## monoclinic Rb2AcUTe4 (rubidium actinium uranium telluride) [P2/m]
r2SCAN+rVV10 results
CBM effective mass: 0.53 m_e